Calculated properties

According to PBEsol, Zr3Sb2O3 (space group Cmcm) has a lowest zone-center optical phonon frequency (negative if imaginary) of -194.3 1/cm.
At the SevenNet-l3i5 (machine-learned potential) level, FeIrNi (space group I4mm) (remark: doubtful: it relaxed to a cell whose proportions differ from the given one's by over 8%) shows a lowest zone-center optical phonon frequency (negative if imaginary) of 114.9 1/cm.
According to PBEsol, TaCuNi (space group P63/mmc) has a lowest zone-center optical phonon frequency (negative if imaginary) of -55.90 1/cm.
At the PBEsol level, AuGaSiSe4 (space group I-4) shows a lowest zone-center optical phonon frequency (negative if imaginary) of 33.30 1/cm.
At the r2SCAN level, HgZnSeTe (space group R3m) shows a lowest zone-center optical phonon frequency (negative if imaginary) of 25.96 1/cm.
At the r2SCAN level, CaMg2Pd3 (space group P4/mmm) (on the lattice of CaMg2Ag3) shows a lowest zone-center optical phonon frequency (negative if imaginary) of 56.85 1/cm.
At the PBEsol level, CoNi2 (space group Cmcm) shows a lowest zone-center optical phonon frequency (negative if imaginary) of 188.9 1/cm.
At the HSE06 level, Cu2HgSiSe4 (space group I-42m) (under biaxial strain of -3% in the (001) plane) shows a lowest zone-center optical phonon frequency (negative if imaginary) of 38.17 1/cm.
At the HSE06 level, TiIrRhCu (space group F-43m) shows a lowest zone-center optical phonon frequency (negative if imaginary) of 165.4 1/cm.
According to SevenNet-0 (machine-learned potential), Co2FeSn3 (space group Cmmm) (remark: not the ground state) has a lowest zone-center optical phonon frequency (negative if imaginary) of 63.52 1/cm.
According to HSE06+D3, Mn2F3I (space group Cm) (remark: not the ground state) has a lowest zone-center optical phonon frequency (negative if imaginary) of -47.81 1/cm.
According to r2SCAN, BaZnOTe (space group P3m1) has a lowest zone-center optical phonon frequency (negative if imaginary) of 68.62 1/cm, a directionally averaged lattice thermal conductivity κL at room temperature of 3.511 W/m-K, a lattice thermal conductivity perpendicular to the c axis at room temperature of 4.082 W/m-K, a κL along the c axis at room temperature of 2.369 W/m-K and an average lattice thermal conductivity of the isotopically pure crystal at room temperature of 3.545 W/m-K.
According to rVV10, Zr2TiSSe5 (space group Cm) (at 0.5 GPa) has a lowest zone-center optical phonon frequency (negative if imaginary) of -63.84 1/cm.
At the r2SCAN level, Ga2Al2N3As (space group P3m1) (at a pressure of 5 GPa) shows a lowest zone-center optical phonon frequency (negative if imaginary) of 49.74 1/cm.
At the PBEsol level, Nb6FeRu (space group Pm-3) shows a lowest zone-center optical phonon frequency (negative if imaginary) of 122.0 1/cm.
At the MACE-MPA-0 (machine-learned potential) level, Mg2NiSi (space group P6_3/mmc) shows a lowest zone-center optical phonon frequency (negative if imaginary) of 115.0 1/cm.